First-principles data

Crystal	Symmetry	Case	Functional	Result
cubic KTaO3	-	(001) in-plane biaxial strain of +2.4%, no out-of-plane cell relaxation	GGA-PBE	energy difference ΔE with respect to the unstrained lattice 20.43 meV/atom; mean biaxial stress (tension positive) 10.14 GPa
CuAu-ordered In0.5Ga0.5Sb	P-4m2	under uniaxial strain of +2% in the [110] direction, other dimensions fixed	PET-OMat-S (machine-learned potential)	energy difference ΔE with respect to the unstrained lattice 2.375 meV/atom; stress along the uniaxial loading direction (positive for tension) 1.121 GPa
trigonal BaAlSiH	P3m1	uniaxial strain ∥ [0001]: -1.6%	revPBE+D3(BJ)	energy difference ΔE with respect to the unstrained lattice 0.969 meV/atom; stress along the uniaxial loading direction (positive for tension) -0.896 GPa
B1 NbC	-	+1% (001) biaxial strain	MACE-MPA-0 (machine-learned potential)	energy difference ΔE with respect to the unstrained lattice 5.092 meV/atom; mean biaxial stress (tension positive) 6.967 GPa
rhombohedral LaAlO3	-	+0.5% (0001) biaxial strain	GGA-PBEsol	energy difference ΔE with respect to the unstrained lattice 0.710 meV/atom; mean biaxial stress (tension positive) 2.190 GPa
hexagonal ScTaC2	P63/mmc	(11-20) in-plane biaxial strain of +1%, no out-of-plane cell relaxation	PET-OMat-S (machine-learned potential)	energy difference ΔE with respect to the unstrained lattice 3.847 meV/atom; mean biaxial stress (tension positive) 5.055 GPa
orthorhombic BaTiO3	-	+2.4% (100) biaxial strain	r²SCAN	energy difference ΔE with respect to the unstrained lattice 5.822 meV/atom; mean biaxial stress (tension positive) 3.047 GPa
monoclinic ordered Ga0.5Al0.5BN2	Cm	uniaxial strain ∥ [001]: -1.5%	GGA-PBEsol	energy difference ΔE with respect to the unstrained lattice 2.889 meV/atom; stress along the uniaxial loading direction (positive for tension) -7.288 GPa
NaBiTi2O6	C2/m	+2% biaxial strain in the (100) plane, other dimensions held	GGA-PBE	energy difference ΔE with respect to the unstrained lattice 6.398 meV/atom; mean biaxial stress (tension positive) 3.479 GPa
tetragonal ordered Sc0.5Al0.5N	P-4m2	-0.8% (001) biaxial strain	r²SCAN+rVV10	energy difference ΔE with respect to the unstrained lattice 0.985 meV/atom; mean biaxial stress (tension positive) -1.598 GPa
osbornite (TiN)	-	uniaxial strain ∥ [111]: +1%	GFN1-xTB (tight binding)	energy difference ΔE with respect to the unstrained lattice 0.885 meV/atom; stress along the uniaxial loading direction (positive for tension) 2.638 GPa
tetragonal ordered Ge0.75Si0.25	P-4m2	under uniaxial strain of +4.5% in the [001] direction, other dimensions fixed	Tersoff (force field)	energy difference ΔE with respect to the unstrained lattice 18.42 meV/atom; stress along the uniaxial loading direction (positive for tension) 5.822 GPa
cubic Cs2PbCl6	Fm-3m	+1.2% (001) biaxial strain	GGA-PBEsol	energy difference ΔE with respect to the unstrained lattice 0.440 meV/atom; mean biaxial stress (tension positive) 0.183 GPa
tetragonal Al3P2Sb	I-4m2	-0.8% (001) biaxial strain	PET-OMat-S+D3(BJ) (machine-learned potential)	energy difference ΔE with respect to the unstrained lattice 0.887 meV/atom; mean biaxial stress (tension positive) -0.794 GPa
α-GaN	-	+1.5% (0001) biaxial strain	GGA-PBEsol	energy difference ΔE with respect to the unstrained lattice 5.745 meV/atom
TaWN2	Pmm2	-0.5% biaxial strain in the (010) plane	MACE-MPA-0 (machine-learned potential)	energy difference ΔE with respect to the unstrained lattice 1.157 meV/atom; mean biaxial stress (tension positive) -3.632 GPa
orthorhombic ordered Si0.5Ge0.5	Pmna	sheared by +3% between the [100] and [010] axes	GGA-PBE	energy difference ΔE with respect to the unstrained lattice 2.578 meV/atom; shear stress σ_s 1.242 GPa
tetragonal ordered Ga0.25Al0.75N	I-42m	(100) in-plane biaxial strain of -4.5%, no out-of-plane cell relaxation	SevenNet-0+D3(BJ) (machine-learned potential)	energy difference ΔE with respect to the unstrained lattice 64.42 meV/atom; mean biaxial stress (tension positive) -23.55 GPa
zinc-blende AlAs	-	uniaxial strain ∥ [111]: -2%	GFN1-xTB (tight binding)	energy difference ΔE with respect to the unstrained lattice 2.628 meV/atom; stress along the uniaxial loading direction (positive for tension) -1.903 GPa
monoclinic Ge2Bi2Te5	Cm	(001) in-plane biaxial strain of -2.4%, no out-of-plane cell relaxation	GGA-PBEsol	energy difference ΔE with respect to the unstrained lattice 12.93 meV/atom; mean biaxial stress (tension positive) -2.950 GPa
tetragonal B2NP	P-4m2	under uniaxial strain of +4.5% in the [001] direction, other dimensions fixed	GGA-PBE	energy difference ΔE with respect to the unstrained lattice 26.26 meV/atom; stress along the uniaxial loading direction (positive for tension) 20.93 GPa
fluorite-type SrCl2	-	-0.5% (110) biaxial strain	GGA-PBEsol	energy difference ΔE with respect to the unstrained lattice 0.322 meV/atom; mean biaxial stress (tension positive) -0.290 GPa
β1-Cu3Al	-	+2.4% (001) biaxial strain	EAM (force field)	energy difference ΔE with respect to the unstrained lattice 13.55 meV/atom; mean biaxial stress (tension positive) 7.866 GPa
tetragonal ordered Sn0.5Ge0.5O2	I-4m2	-4.5% (100) biaxial strain	GGA-PBEsol	energy difference ΔE with respect to the unstrained lattice 55.68 meV/atom; mean biaxial stress (tension positive) -17.31 GPa
WReSSe3	-	two-dimensional crystal, biaxially strained in plane by +1.5%	MACE-MPA-0 (machine-learned potential)	energy difference ΔE with respect to the unstrained lattice 7.503 meV/atom; mean normal membrane stress (tension positive) 2.444 N/m
GaBAs2	R3m	-1.5% biaxial strain in the (0001) plane	r²SCAN	energy difference ΔE with respect to the unstrained lattice 5.553 meV/atom; mean biaxial stress (tension positive) -3.380 GPa
zinc-blende InP	-	(111) in-plane biaxial strain of +1.5%, no out-of-plane cell relaxation	Vashishta (force field)	energy difference ΔE with respect to the unstrained lattice 5.732 meV/atom; mean biaxial stress (tension positive) 2.331 GPa
zinc-blende ZnS	F-43m	-0.8% biaxial strain in the (001) plane	PET-OMat-S (machine-learned potential)	energy difference ΔE with respect to the unstrained lattice 0.759 meV/atom; mean biaxial stress (tension positive) -0.747 GPa
rock-salt NaCl	-	+0.75% (001) biaxial strain	r²SCAN	energy difference ΔE with respect to the unstrained lattice 0.152 meV/atom; mean biaxial stress (tension positive) 0.500 GPa
LiBSiO4	I-4	+0.8% biaxial strain in the (001) plane	PET-OMAD-S (machine-learned potential)	energy difference ΔE with respect to the unstrained lattice 0.544 meV/atom; mean biaxial stress (tension positive) 1.135 GPa
AlBN2	P-4m2	+3% shear strain between [001] and [100]	r²SCAN	energy difference ΔE with respect to the unstrained lattice 4.995 meV/atom; shear stress σ_s 6.640 GPa
orthorhombic CoFePt2Ni4	Pmmm	(001) in-plane biaxial strain of +1.6%, no out-of-plane cell relaxation	MACE-MPA-0 (machine-learned potential)	energy difference ΔE with respect to the unstrained lattice 8.757 meV/atom; mean biaxial stress (tension positive) 6.778 GPa